First-principles data

According to r²SCAN+U+rVV10, hexagonal CuFeSc₂O₅ (P-6m2) has a volumetric mass density of 4.47 g/cc and a formation energy ΔEcp relative to the most competing phases of 29 meV atom⁻¹.
According to r2SCAN, rhombohedral TiNbC₂ (R-3m) has a volumetric mass density of 6.39 g/cc, a formation energy ΔEcp relative to the most competing phases of 7 meV atom⁻¹, an atomisation energy per atom of 7.43 eV per atom and a DOS at the Fermi level of 0.30 per eV per atom.
At the r2SCAN level, orthorhombic HfTi₂N₂ (Immm) shows a volumetric mass density of 8.14 g/cc, a formation energy ΔEcp relative to the most competing phases of -12 meV atom⁻¹ and a DOS at the Fermi level of 0.40 per eV per atom.
According to r²SCAN+U+rVV10, Co2Sb2O5 (Pmn21) has a volumetric mass density of 5.89 g/cc and a formation energy ΔEcp relative to the most competing phases of 126 meV atom⁻¹.